{"compound": "NbCo2Ir", "space_group": "Cmcm", "method": "r2SCAN", "electric field gradient Vzz at Nb [×10²¹ V/m²]": 2.25, "asymmetry parameter of the electric field gradient at Nb": 1, "magnitude of the Nb quadrupole coupling constant [MHz]": 17.4, "highest NQR transition frequency for Nb [MHz]": 2.65, "electric field gradient Vzz at Co [×10²¹ V/m²]": 2.41, "asymmetry parameter of the electric field gradient at Co": 0.49}